VMoN2 (P63/mmc)
functional: r2SCAN
reflectivity for light of wavelength 450 nm: 41 %
reflectivity for light of wavelength 550 nm: 46 %
reflectivity for light of wavelength 633 nm: 47 %
reflectivity for light of wavelength 650 nm: 49 %

Ca4Ni2Ga3 (C2/m, no. 12)
functional: r2SCAN
reflectivity for light of wavelength 450 nm: 50 %
reflectivity for light of wavelength 550 nm: 55 %
reflectivity for light of wavelength 633 nm: 57 %
reflectivity for light of wavelength 650 nm: 58 %

MgGa12Al7 (R-3, no. 148)
functional: r2SCAN
reflectivity for light of wavelength 450 nm: 88 %
reflectivity for light of wavelength 550 nm: 88 %
reflectivity for light of wavelength 633 nm: 88 %
reflectivity for light of wavelength 650 nm: 88 %

Sr2NiIrAl4 (Amm2, no. 38)
functional: r2SCAN
reflectivity for light of wavelength 450 nm: 37 %
reflectivity for light of wavelength 550 nm: 47 %
reflectivity for light of wavelength 633 nm: 54 %
reflectivity for light of wavelength 650 nm: 55 %